First-principles data

Compound	Space group	Functional	Result
HfP2V3	I4mm	HSE	unit cell volume (12 atoms) 165.6 Å³; volume per atom 13.80 Å³
Al3PtTi2	R-3m	vdW-DF-cx	conventional cell volume (hexagonal axes, Z = 3) 279.5 Å³; volume per atom 15.53 Å³